NbWMo4 (space group Cmm2, no. 35) by HSE06 hybrid DFT => formation enthalpy -0.04 eV per atom